Simulation summary

compound	space group	system	functional	remark	E_surf [J m⁻²]	lab value
Ga2GeSiO7	Cm	(010) surface, 12.2 Å film	PET-OMAD-S (machine-learned potential)	-	1.3	-
β-Sn	I41/amd	(100) surface, 8.7 Å film	r²SCAN+SOC	doubtful: it includes the strain energy of another functional's geometry	0.5	Sn (I41/amd): mean surface energy = 0.685 J/m² (solid-vapour, at the melting point)